C16H12Ag2N8 (space group P-1) by r2SCAN+rVV10 and r2SCAN -> electron polaron coupling constant α 4.70, electron polaron stabilization energy 93 meV, e⁻ polaron eff. mass 14 m₀, Fröhlich polaron coupling constant for holes 3.27, stabilisation energy of the hole polaron 64 meV, polaronic hole mass 4.2 m₀
Y2AgBiO6 (space group R3) by DFT-r2SCAN -> electron polaron coupling constant α 1.71, electron polaron stabilization energy 92 meV, e⁻ polaron eff. mass 0.74 m₀, Fröhlich polaron coupling constant for holes 5.51, mean polar LO phonon energy 52 meV